Calculations on AuAgRb₈Br₆ (Immm) (on the lattice of Cs8AgAuBr6) with r2SCAN yield a harmonic mean of the directional hole effective masses of 3.298 m0.
With rVV10, we obtain for C₅H₃BrN₂Te₂ (P1) (at 4 GPa) a harmonic mean of the directional hole effective masses of 0.292 m0.
Calculations on Al₃RhS₆ (R3̄) with PBEsol yield a harmonic mean of the directional hole effective masses of 2.501 m0, a shear modulus (VRH average) of 50.73 GPa, a Young's modulus (Voigt–Reuss–Hill average) of 126.4 GPa, a c11 of 166.9 GPa and a c12 of 47.55 GPa.
Calculations on gray elemental selenium (+4.5% shear strain between [11-20] and [0001]) with mBJ yield a harmonic mean of the directional hole effective masses of 0.542 m0 and a median optical transition energy of 4.308 eV. Experiment gives unstrained Se (trigonal, P3121) a hole mass of 1.4 m_e (density-of-states).
Calculations on hcp argon with rVV10 (remark: doubtful) yield a harmonic mean of the directional hole effective masses of 2.537 m0.
With PBEsol, we obtain for NaLi3Be2Te3S (Cm) (remark: doubtful) a harmonic mean of the directional hole effective masses of 0.501 m0.
With rev-vdW-DF2, we obtain for CaLiCl₃ (R3c) a harmonic mean of the directional hole effective masses of 1.318 m0, a shear modulus (VRH average) of 13.46 GPa, a Young's modulus (Voigt–Reuss–Hill average) of 34.73 GPa, a c11 of 47.58 GPa, a c12 of 22.42 GPa and a c13 of 17.78 GPa.
Calculations on Al3PAs2 (I-4m2) with LDA yield a harmonic mean of the directional hole effective masses of 0.273 m0, a shear modulus (VRH average) of 44.94 GPa, a Young's modulus (Voigt–Reuss–Hill average) of 113.3 GPa, a c11 of 148.1 GPa and a c12 of 30.99 GPa.
Calculations on PtFrH (Cmcm) with PBEsol (remark: doubtful) yield a harmonic mean of the directional hole effective masses of 0.547 m0.
Calculations on a two-dimensional crystal of ZrTeS₄ (P2/m) (4 layers) with EV93 (remark: doubtful) yield a harmonic mean of the directional hole effective masses of 0.194 m0.
With EV93, we obtain for ordered LiHf₀.₂₅Ti₀.₇₅RhPb (P4̄3m) (remark: doubtful) a harmonic mean of the directional hole effective masses of 0.981 m0.
Calculations on ZnFr₂F₄ (I4/mmm) with HSE06 (remark: doubtful) yield a harmonic mean of the directional hole effective masses of 4.924 m0.